DFT results

[r2SCAN meta-GGA] Cs₂NaAu₃(CN)₆ [P6₃/mmc, No. 194]: single-crystal elastic constant C11 = 20.9 GPa, single-crystal elastic constant C12 = 6.3 GPa, single-crystal elastic constant C13 = 11.2 GPa, single-crystal elastic constant C33 = 70.2 GPa, single-crystal elastic constant C44 = 1.5 GPa
[r2SCAN meta-GGA] Sc2MoO6 [P42/mnm]: single-crystal elastic constant C11 = 247 GPa, single-crystal elastic constant C12 = 177 GPa, single-crystal elastic constant C13 = 130 GPa, single-crystal elastic constant C33 = 419 GPa, single-crystal elastic constant C44 = 86.4 GPa, single-crystal elastic constant C66 = 181 GPa